compound, space group, case, method, remark, result, experiment
monoclinic NiAgZn₄, C2/m, -, r2SCAN, -, E_hull 67 meV per atom; cohesive energy per atom 2.33 eV/atom; D(EF) 0.28 per eV per atom; γ_band 3.96 mJ/(mol K²); theoretical density 8.65 g/cm3, -
trigonal Ba₃MgTaNbO₉, P3m1, -, r2SCAN, -, CV at 50 K 58 J/(mol K); CV at 100 K 144 J/(mol K); CV at 200 K 252 J/(mol K); CV at 298 K 303 J/(mol K); CV at 600 K 352 J/(mol K); CV at 1000 K 366 J/(mol K), -
orthorhombic Ti₅Nb₃, Pmm2, -, r2SCAN, -, E_hull 54 meV per atom; cohesive energy per atom 5.29 eV/atom; D(EF) 1.14 per eV per atom; γ_band 21.44 mJ/(mol K²); theoretical density 6.08 g/cm3, -
cubic FrCrN₂, Fd3̄m, -, r2SCAN, -, E_hull 3 meV per atom; D(EF) 0.24 per eV per atom; γ_band 2.24 mJ/(mol K²); theoretical density 7.13 g/cm3; ΔHf (incl. SOC) -0.489 eV/atom, -
tetragonal CrNi, P4/mmm, -, PBEsol+DMFT, -, γel 8.366 mJ/(mol K²), -
hexagonal Ba₃Mn₂HfO₉, P6₃/mmc, -, r2SCAN+U, -, CV at 50 K 54 J/(mol K); CV at 100 K 134 J/(mol K); CV at 200 K 243 J/(mol K); CV at 298 K 297 J/(mol K); CV at 600 K 351 J/(mol K); CV at 1000 K 366 J/(mol K), -
orthorhombic V₅WCr₆, Cmmm, -, r2SCAN, -, E_hull 56 meV per atom; cohesive energy per atom 4.32 eV/atom; D(EF) 0.84 per eV per atom; γ_band 23.6 mJ/(mol K²); theoretical density 8.05 g/cm3; ΔHf (incl. SOC) 0.039 eV/atom, -
tetragonal MgMnSi, P4/nmm, -, r2SCAN, -, E_hull 33 meV per atom; cohesive energy per atom 3.45 eV/atom; D(EF) 0.39 per eV per atom; γ_band 2.76 mJ/(mol K²); theoretical density 3.56 g/cm3, -
rhombohedral Ti₂FeCoSb₂(112̄0), R3m, 6.2 Å film, PBEsol+DMFT, -, γel 47.502 mJ/(mol K²), -
tetragonal NaS₂, I4̄2d, -, r2SCAN, -, S_vib at 50 K 0.53 k_B per atom; S_vib at 100 K 1.50 k_B per atom; S_vib at 200 K 3.02 k_B per atom; S_vib at 298 K 4.07 k_B per atom; S_vib at 600 K 6.06 k_B per atom; S_vib at 1000 K 7.57 k_B per atom, standard entropy 20 cal/(mol K) (298 K)
tetragonal LaFeCuC, P4/nmm, -, r2SCAN, -, E_hull 161 meV per atom; cohesive energy per atom 5.06 eV/atom; D(EF) 0.27 per eV per atom; γ_band 2.52 mJ/(mol K²); theoretical density 7.38 g/cm3, -
glassy Nb₂₁.₇Ge₈O₇₀.₃, -, -, r2SCAN+rVV10, a learned potential made the glass, vibrational entropy at 300 K 2.36 k_B per atom; E_ZPE 73.6 meV per atom, -
Mg2PtSi, P63/mmc, -, "r2SCAN, harmonic, at constant volume", -, "constant-volume heat capacity at 298 K (r2SCAN, harmonic approximation) 90.0 J/(mol K)", -
monoclinic Ta₂V₄Co₃C₃, C2/c, -, r2SCAN, -, E_hull 54 meV per atom; cohesive energy per atom 6.38 eV/atom; D(EF) 0.53 per eV per atom; γ_band 14.9 mJ/(mol K²); theoretical density 9.46 g/cm3; ΔHf (incl. SOC) -0.406 eV/atom, -
monoclinic Ti₄Ni₃Cu, P2, -, r2SCAN, -, E_hull 64 meV per atom; cohesive energy per atom 4.85 eV/atom; D(EF) 0.83 per eV per atom; γ_band 15.76 mJ/(mol K²); theoretical density 6.57 g/cm3, -
L12 TiAl3, Pm-3m, -, r2SCAN, -, E_hull 33 meV per atom; cohesive energy per atom 4.27 eV/atom; D(EF) 0.55 per eV per atom; γ_band 5.20 mJ/(mol K²); theoretical density 3.45 g/cm3, TiAl3 (I4/mmm): density 3.4 g/cm³
orthorhombic SnSb, Cmcm, -, r2SCAN+rVV10, -, E_hull 25 meV per atom; cohesive energy per atom 3.12 eV/atom; D(EF) 0.35 per eV per atom; γ_band 1.68 mJ/(mol K²); theoretical density 6.71 g/cm3; ΔHf (incl. SOC) 0.012 eV/atom, "SnSb (B1, Fm-3m): density 6.94 g/cm³"
tetragonal Pd₃Pt₁₂Cu, P4/mmm, -, r2SCAN, -, E_hull 1 meV per atom; cohesive energy per atom 5.33 eV/atom; D(EF) 1.42 per eV per atom; γ_band 53.6 mJ/(mol K²); theoretical density 18.88 g/cm3; ΔHf (incl. SOC) -0.057 eV/atom, -
tetragonal VCoGe₂, P4/nmm, -1% biaxial strain in the (001) plane, PBEsol+DMFT, -, γel 9.776 mJ/(mol K²), -
hexagonal Ni₆SnSb, P6̄m2, -, PBEsol+DMFT, -, γel 16.808 mJ/(mol K²), -
orthorhombic Ti₄GeN₂, Cmcm, -, PBEsol+DMFT at 600 K with a fixed double counting, -, relative DMFT spectral weight of the magnetic ions at the poorer gap edge (taken as 0 for no gap or a gap set by a wide band) 0.00 %; electronic heat capacity coefficient by DMFT 9.31 mJ/(mol K²), -
tetragonal Zr₂TiGa, P4/mmm, -, PBEsol+DMFT, -, γel 7.980 mJ/(mol K²), -
glassy silicon (2.378 g/cc), -, -, r2SCAN+rVV10, a learned potential made the glass, vibrational entropy at 300 K 2.45 k_B per atom; E_ZPE 59.6 meV per atom, -
monoclinic SrVOSe₂, C2/m, -, r2SCAN, -, E_hull 98 meV per atom; cohesive energy per atom 4.79 eV/atom; D(EF) 0.28 per eV per atom; γ_band 3.30 mJ/(mol K²); theoretical density 5.31 g/cm3, -